Calculated properties

r2SCAN+rVV10 gives WMoSe3S in P3m1 (at 600 K) a median group velocity v$_{g}$ of the heat carriers in the direction of maximum thermal conductivity of 2.4 km s⁻¹ and a median phonon lifetime (heat-carrying modes, κ$_{max}$ direction) of 25 ps.
r2SCAN+rVV10 shifted to the HSE06 gap gives CsRbPdI$_{4}$ in Pmmm a theoretical E$_{onset}$ − E$_{g}$ of 0.90 eV, a photon energy at which the direct absorption coefficient reaches 10 μm⁻¹ of 2.95 eV, a coefficient of direct absorption for 589 nm light of 0.00 per μm and a η$_{max}$ of an ideal 0.5 μm thick solar cell (direct transitions only) of 5.4 %.
r2SCAN gives ScRhZnGa in F-43m a colour parameter L* of 77, an a* (CIELAB colour) of -7, a yellowness (b*) of 14 and a chroma in the CIE L*a*b* colour space of 15.
r2SCAN0 gives Ga$_{2}$AlTe$_{3}$ in C2/m (+2.4% uniaxial strain along [010]) a theoretical band gap of 2.50 eV.
r2SCAN gives Zr$_{4}$RhPt in I422 a Re ε$_{r}$ at 633 nm wavelength of -3.3 and an imaginary part of the relative permittivity at 633 nm of 24.
r2SCAN+rVV10 predicts that C24H21F2NO3 in P1 has a theoretical lowest direct bandgap of 3.70 eV.
r2SCAN and HSE06 gives GdY15O24 in C2 a max. polar LO freq. of 630 1/cm.
PBEsol predicts that CdIn$_{4}$Sn$_{4}$ in Cm has a volumetric mass density of 7.593 g cm⁻³, an average distance from each atom to its closest neighbor of 3.220 Å, a cell parameter along the b axis of 4.733 Å, a unit cell dimension c of 9.765 Å, a β angle of the conventional unit cell of 133.5 ° and a mean In–neighbor distance (12 nearest neighbors) of 3.305 Å.
dielectric-dependent PBE0 gives the a-Si$_{0.6}$Al$_{0.4}$O$_{0.4}$N$_{0.93}$–4H-SiC interface (remark: a learned potential made the glass) a theoretical band-gap energy of the gate insulator of 5.060 eV.
r2SCAN gives SrAg$_{2}$BSe$_{4}$ in I222 a rigidity modulus of 22.5 GPa, an E of 59.6 GPa, a Poisson's ratio ν of 0.32, a volumetric mass density of 5.83 g cm⁻³, a hydrostatic bulk modulus of 53.4 GPa and a Ranganathan–Ostoja-Starzewski anisotropy index of 0.39.
r2SCAN predicts that Sm$_{3}$CoGaS$_{7}$ in P6$_{3}$ has a m$_{e}$*[001] of 3.3 m0.
r2SCAN+rVV10 gives MgGa2Te2Se2 in P1 a stiffness coefficient c$_{45}$ of -0.3 GPa, a stiffness coefficient c$_{46}$ of 1.3 GPa and a stiffness coefficient c$_{56}$ of -0.6 GPa.
r2SCAN+rVV10 predicts that Th3Bi4 in I-43d (at 600 K) has a κ$_{L}$ of 1.2 W/(m K), an isotope-pure lattice thermal conductivity (LTC) of 1.2 W/(m K), a lattice thermal conductivity including grain-boundary scattering (100 nm grains) of 1.1 W/(m K), a lattice contribution to the thermal diffusivity of 0.96 mm²/s, a volumetric specific heat at constant volume of 1.30 MJ/(m³ K) and an anharmonic phonon linewidth as a percentage of phonon frequency (weighted by heat capacity) of 1.8.
r2SCAN+rVV10 with HSE06 band edges predicts that a sulfur vacancy defect (VS) in KLaSiS$_{4}$ in P2$_{1}$/m (site 4f at 0.5 0.0 0.23) (remark: further charges may be stable; The perfect crystal gains by a distortion that a defect or a carrier set off in another calculation, so it is probably unstable at 0 K, and these numbers are for the undistorted form) has a ZPL energy for hole capture by the +1 charge state of 1.83 eV and a classical activation barrier to radiationless hole capture at a centre of charge +1 of 0.01 eV.
r2SCAN predicts that Ba$_{2}$In$_{3}$GaAl$_{4}$ in P-4m2 has a d$_{NN}$(In–Al) of 2.76 Å, a d$_{NN}$(Ga–Al) of 2.77 Å and a d$_{NN}$(Ba–In) of 3.62 Å.
r2SCAN+rVV10 gives Ba$_{2}$LaAl$_{2}$As$_{4}$ in C2/m a heat of formation of -1.17 eV/atom.
PBEsol predicts that K$_{2}$Li$_{2}$HfTe$_{4}$ in C2/m has a polycrystalline shear modulus in the Voigt-Reuss-Hill approximation of 15.72 GPa, an E$_{VRH}$ of 39.31 GPa, a ν$_{H}$ of 0.250, a speed of sound (longitudinal, polycrystalline) of 3.079 km s⁻¹ and a v$_{t}$ (polycrystal) of 1.778 km s⁻¹.
r2SCAN predicts that TiNbCr$_{4}$ in F-43m has an average Bader charge of Ti of 1.33 e, an average Bader charge of Nb of 0.69 e and an average Bader charge of Cr of -0.50 e.
HSE06+BSE predicts that Cs$_{2}$SiCl$_{6}$ in Fm-3m has a binding energy of the lowest Q = 0 exciton of 1.548 eV and a refractive index at λ = 589 nm from the Bethe–Salpeter equation of 1.823.
HSE06 gives a (101)-oriented FeSnF$_{4}$ surface in P-1 (outermost layer SnF, subsurface F, from the bulk band edges) a conduction band minimum below the vacuum level of 2.01 eV.
HSE06 gives RbMgCrF$_{6}$ in P312 a theoretical band gap of 5.49 eV.
r2SCAN+U+rVV10 predicts that CuSO4·H2O in P-1 has a V$_{zz}$ at the S nucleus of -1.94 ×10²¹ V/m², an EFG asymmetry parameter η at the S site of 0.77, a magnitude of the S quadrupole coupling constant of 3.26 MHz and a highest ν$_{NQR}$(S) of 1.78 MHz.
r2SCAN+rVV10 predicts that Cs$_{2}$RbNpCl$_{6}$ in P2$_{1}$/c has an E_above_hull of 29 meV per atom, a crystal binding energy relative to isolated atoms of 3.93 eV/atom, a volumetric mass density of 3.63 g cm⁻³ and a spin-orbit-corrected formation energy per atom of -2.391 eV/atom.
r2SCAN predicts that Sr$_{3}$CdTa$_{2}$O$_{9}$ in C2 has an electron m* (∥ b) of 1.5 m0, an electron mass 6° off the [10−1] direction of 2.1 m0 and an electron mass 23° off the [101] direction of 5.9 m0.